Calculated properties

C₁₈H₁₂Lu₂O₁₄ [P1̄], N_O, 2i site at (0.03, 0.54, 0.62), in equilibrium with the host's decomposition products; r²SCAN+rVV10 with HSE06 band edges; formation energy with Fermi level in mid gap 3.19 eV
C₄H₁₂Si [Pnma]; r²SCAN+rVV10; energy above hull 32 meV/atom; cohesive energy 3.98 eV/atom; density 0.94 g/cm³